Computed values

Within r2SCAN, BaPdGaGe2 in I-4m2 is found to have an Im ε_inter at ħω = 0.5 eV of 27, an Im ε_inter at ħω = 0.75 eV of 56, an Im ε_inter at ħω = 1 eV of 26, an Im ε_inter at ħω = 1.25 eV of 27, an Im ε_inter at ħω = 1.5 eV of 26 and an Im ε_inter at ħω = 2 eV of 20.
ordered In0.8Al0.2As in I-4m2 (start: r²SCAN) was studied in G0W0 from r²SCAN, where its lowest direct E_g^QP (G0W0 from r2SCAN) equals 0.72 eV and its energy of the minimum direct gap above E_g in r²SCAN-based G₀W₀ equals 0.00 eV.
Y4SbTe3 in I4/mmm was studied in r²SCAN+rVV10, where its hyperbolic bandwidth equals 0.00 eV and its interband ε_2 averaged over 800–2500 nm equals 3.3.
BaGe(BO3)2 in R-3 was studied in r2SCAN, where its average frequency weighted by the Ba partial VDOS equals 98 cm⁻¹, its average frequency weighted by the Ge partial VDOS equals 280 cm⁻¹, its average frequency weighted by the B partial VDOS equals 903 cm⁻¹ and its average frequency weighted by the O partial VDOS equals 516 cm⁻¹.
Within r2SCAN, HP-bismuth trioxide is found to have a static dielectric constant ε_0 of 39.0. In experiments on Bi2O3 (P21/c), the static permittivity is 18.2 (298 K, at 2 MHz).
Within r²SCAN+U shifted to the HSE06 gap, Zn2TiWO6 in R3 is found to have a theoretical onset–gap separation (E_onset − E_gap) of 0.32 eV, a photon energy at which the direct absorption coefficient reaches 10 μm⁻¹ of 1.82 eV, a 589 nm absorption coefficient due to k-conserving transitions of 12 per μm and a limiting efficiency of a 0.5-micrometre-thick solar cell based on the direct absorption spectrum of 22.3 %.
Within HSE06, a (100) slab of AlBN2 in P-4m2 (film thickness 12.6 Å) is found to have an E_vac − E_CBM of 2.77 eV.
Within r2SCAN, Ba3RuNb4O15 in P4/mbm is found to have a theoretical band-gap energy of 0.53 eV.
Bi3InSe6 in R3m (for T = 300 K) was studied in r²SCAN+rVV10, where its κ_L,a equals 1.3 W/(m K) and its κ_L along b equals 1.3 W/(m K).
Within r²SCAN+rVV10 shifted to the HSE06 gap, La3YSe6 in P2_1/c is found to have a long-wavelength refractive index of 2.57, an ε_∞ of 6.61, a n(589 nm) of 2.77, a long-wavelength birefringence of 0.093, a double refraction for 589 nm light of 0.113 and a ν_d of 9.5.
Within r²SCAN and HSE06, SrCaN2 in C2/m is found to have a wavenumber ν̃ of the most intense IR line of 315 cm⁻¹, an integrated IR intensity (strongest peak) of 873 km/mol, a combined IR intensity of all vibrational modes of 2579 km/mol and a highest infrared-active longitudinal optical mode frequency of 480 cm⁻¹.
FeCo4Pt in P6/mmm (+3% shear strain between [0001] and [11-20]) was studied in optB88-vdW, where its mean density of states in a window of roughly ±0.2 eV centred on E_F equals 0.850 states/eV per atom, its DOS spin polarization near E_F equals -67.87 % and its largest on-site spin moment equals 2.655 μB.
Within r²SCAN+rVV10, MgC2 (magnesium dicarbide) in Pmn2_1 (NM calculation) is found to have a formation enthalpy of 0.31 eV per atom. Experimentally, MgC2 (P42/mnm) has a formation enthalpy of 0.304 eV/atom (298 K).
Within r2SCAN, Sc4CuGaAl2 in R-3m is found to have a theoretical band-gap energy of 0.00 eV.
YCuMg30O32 in P4/mmm was studied in r2SCAN, where its average electron effective mass equals 0.37 m₀.
Cr2Cu3Sb4 in P63/mmc was studied in r2SCAN, where its DOS(E_F) (with SOC) equals 0.41 per eV per atom.
Within r²SCAN+SOC, CdZnSn2Sb4 in I-4 (remark: The undoped crystal's own electrons and holes change the coefficient by 10 μV/K or more up to 10¹⁹ per cm³ at 300 K, up to 10¹⁹ at 600 K and up to 10²⁰ at 900 K, and the second set's often at heavier doping and lower temperature too. Those values, of which some even have their sign reversed, hang on the gap, and on giving electrons and holes the same relaxation time. r2SCAN usually makes a gap too narrow) is found to have an a-axis Seebeck coefficient α_a (undoped, T = 300 K) of -94 μV K⁻¹, an a-axis Seebeck coefficient α_a (undoped, T = 600 K) of -102 μV K⁻¹, an a-axis Seebeck coefficient α_a (undoped, T = 900 K) of -98 μV K⁻¹, an intrinsic Seebeck coefficient along the c axis at 300 K of -83 μV K⁻¹, an intrinsic Seebeck coefficient along the c axis at 600 K of -76 μV K⁻¹ and an intrinsic Seebeck coefficient along the c axis at 900 K of -64 μV K⁻¹.
Within LDA, a (11-20) film of KNaGe2As2 (about 8 Å thick, with In for the outermost Na) is found to have an E_vac − E_CBM of 2.83 eV.
Within r2SCAN, V4AlSn in P4/mmm is found to have a magnetization M of 0.00 μB per atom.
A (31-1) slab of Bi3Mn2SbSeS7 in Cm was studied in r²SCAN+rVV10, where its surface energy γ equals 0.51 J/m2.
Within HSE06+SOC, hole-type charge carriers in NaLiS in P4/nmm is found to have a Seebeck coefficient α for a doping density of 1e+18/cm³ at 600 K of 754 μV K⁻¹, a Seebeck coefficient α for a doping density of 1e+19/cm³ at 600 K of 556 μV K⁻¹, a Seebeck coefficient α for a doping density of 1e+20/cm³ at 600 K of 359 μV K⁻¹ and a Seebeck coefficient α for a doping density of 1e+21/cm³ at 600 K of 172 μV K⁻¹.
the GaAsSb (Sb fraction 0.25)–GaAsP (P fraction 0.375) heterointerface, strained to GaAs (001) was studied in HSE06+SOC, where its conduction-band edge of GaAs0.625P0.375 above that of GaAs0.75Sb0.25 equals 0.178 eV, its valence-band edge of GaAs0.75Sb0.25 above that of GaAs0.625P0.375 equals 0.486 eV, its theoretical band gap E_g of GaAs0.75Sb0.25 equals 0.941 eV and its theoretical band gap E_g of GaAs0.625P0.375 equals 1.605 eV.
TiNbAuGa in Pmmm was studied in r2SCAN, where its formation enthalpy equals -0.39 eV per atom.
Within r2SCAN, RbNaTiO3 in C2/c (for T = 300 K) is found to have a percentage ratio of third-order to harmonic forces under classical thermal sampling of 17, a 4ph percentage of the scattering rate of heat-carrying modes of 17 and a Wigner coherence term as a percentage of total κ_L of 7.
La2Au6Si3 in P-62m was studied in r2SCAN, where its bulk modulus K equals 105 GPa.
Within r²SCAN+U, Ba7La16Cu4MgPt4O40 in P1 is found to have a density of 7.23 g/cm^3 and a decomposition energy (negative if stable) of 42 meV atom⁻¹.
the tetragonal HgCdTe2(100) [zincblende (110)]/cubic GaN(110) interface, coincidence cell 2 was studied in r²SCAN+rVV10, where its W_sep equals 0.844 J/m2, its smallest cross-interface atomic separation equals 2.27 angstrom and its interface dipole barrier equals -0.370 eV.
Within HISS, a (110) slab of MnRh2Ga in Fm-3m (film thickness 8.4 Å) is found to have an E_vac − E_F of 4.49 eV.
SrBiO(AsO4) in P-1 was studied in r2SCAN, where its hole eff. mass (10° from [1−11]) equals 1.2 m₀, its hole eff. mass (21° from [011]) equals 1.5 m₀ and its effective mass of holes at 18° to the bc-plane normal equals 4.5 m₀.
Within r2SCAN, Ra4Cu2Sc2O9 in Fmmm is found to have a Weiss temperature θ_W of -335 K.
Within PBEsol, LaPdCuZn in R3m (-1% biaxial strain in the (0001) plane) is found to have a mean density of states in a window of roughly ±0.2 eV centred on E_F of 0.606 states/eV per atom, an average Fermi velocity of 4.888 10⁵ m/s, a total energy per atom referenced to zero strain of 1.882 meV atom⁻¹ and a mean biaxial stress (tension positive) of -1.478 GPa.
Within r²SCAN shifted to the HSE06 gap, Rb3Dy2TmO6 in C2/m (remark: 4f levels left out) is found to have a photon energy at which the direct absorption coefficient reaches 1 μm⁻¹ of 5.28 eV, a theoretical onset–gap separation (E_onset − E_gap) of 0.18 eV, a photon energy at which the direct absorption coefficient reaches 10 μm⁻¹ of 5.58 eV, a 589 nm absorption coefficient due to k-conserving transitions of 0.00 per μm and a limiting efficiency of a 0.5-micrometre-thick solar cell based on the direct absorption spectrum of 0.0 %.